Simulation summary

- Y3RuZn2 in P4/mmm: r²SCAN density of states at the Fermi level 0.71 per eV per atom
- La3N2 in P-3m1: r2SCAN+rVV10 PDOS(E_F) of lanthanum 5d orbitals per eV per atom of La 0.58, PDOS(E_F) of lanthanum 4f orbitals per eV per atom of La 0.080, PDOS(E_F) of nitrogen 2p orbitals per eV per atom of N 0.061
- Ba2Cu3S5 in Cmmm, +1% (001) biaxial strain: r²SCAN min. optical phonon freq. at Γ (imag. as negative) 34.92 cm⁻¹
- YMnSn2 in Pbam: r²SCAN density of states at the Fermi level 0.47 per eV per atom